| Formula | Space group | System | Functional | Remark | Result | expt. |
|---|---|---|---|---|---|---|
| fluorite CaF2 | - | (111) facet, terminated by F over Ca | r2SCAN | - | surface energy 0.49 J/m2 | surface energy 0.45 J/m² (fluorite, single crystal, (111) face, cleavage) |
| wurtz-stannite AgCd2GaS4 | - | temperature: 500 | r2SCAN | - | lattice thermal conductivity in its best direction at 500 K by the Boltzmann equation in r2SCAN 1.12 W/(m K); mean lattice thermal conductivity with one isotope of each element at 500 K by the Boltzmann equation in r2SCAN 1.07 W/(m K); share of the heat-carrying phonons' scattering that is by four-phonon collisions at 500 K by the Boltzmann equation in r2SCAN 33.2 %; free path beyond which half of the heat is carried at 500 K by the Boltzmann equation in r2SCAN 44.2 nm; lattice thermal conductivity along a at 500 K by the Boltzmann equation in r2SCAN 1.05 W/(m K); lattice thermal conductivity along b at 500 K by the Boltzmann equation in r2SCAN 1.01 W/(m K) | - |
| Hf–Sc–Si–O–N glass (24.4 at.% Hf, 8.1 at.% Sc, 4.4 at.% Si, 49.1 at.% O and 13.9 at.% N) | - | - | r2SCAN+rVV10 | a learned potential made the glass | density 7.758 g/cm³; Young's modulus 149.119 GPa; mean coordination of the cations 5.748; mean bond length 2.078 Å; formation energy -3.181 eV/atom | - |
| Ga2Se2Te | I4_1md | under biaxial strain of +1.5% in the (100) plane | PBEsol | - | lowest optical phonon at the zone centre (negative if imaginary) 36.06 cm⁻¹; mean electronic relative permittivity 7.161; long-wavelength refractive index (mean over directions) 2.676 | - |
| Ba2Sr2Y2Cu6O13 | Fmm2 | - | r2SCAN shifted to the HSE06 gap | - | calculated onset above band gap 0.17 eV; onset of direct absorption at 10 per μm 2.71 eV; direct absorption at 589 nm 0.00 per μm; efficiency of an ideal solar cell 0.5 μm thick by direct absorption 15.3 % | - |
| cubic Xe(100)/tetragonal BAsO4(100) | - | - | r2SCAN+rVV10 | - | work of separation 0.127 J/m²; shortest distance across 3.45 Å; interface dipole -0.232 eV | - |
| Ti3Pt4Bi2Sb2 | I-42m | - | r2SCAN | - | shear modulus 44.9 GPa; Young's modulus 120 GPa; Poisson ratio 0.34; density 10.8 g/cm³; hydrostatic bulk modulus 124 GPa; universal anisotropy index 0.27 | - |
| PtIrTe4 | P2/m | - | r2SCAN+rVV10 | - | reflectance (450 nm) 55 %; reflectance (550 nm) 53 %; reflectance (633 nm) 54 %; reflectance (650 nm) 55 % | - |
| ScFe4As2 | P4_2/mnm | (001) facet, 9.3 Å slab | r2SCAN | - | calculated band gap 0.00 eV | - |
| CsRbBr2 | R-3m | at 3 GPa | HISS | - | calculated band gap 6.39 eV | - |
| Mn3Ni3Sn2 | R3m | - | r2SCAN | - | log moment slope with log volume 0.56; hydrostatic bulk modulus 127 GPa | - |
| ThSiSe | I4/mmm | - | r2SCAN + SOC | The undoped crystal's own electrons and holes change the coefficient by 10 μV/K or more up to 10²⁰ per cm³ at 300 K, up to 10²¹ at 600 K and up to 10²¹ at 900 K, and the second set's often at heavier doping and lower temperature too. Those values hang on the overlap, and on giving electrons and holes the same relaxation time. r2SCAN can close a real gap. HSE06 gives these bands no gap | undoped Seebeck coefficient (a, 600 K) 33 μV/K | - |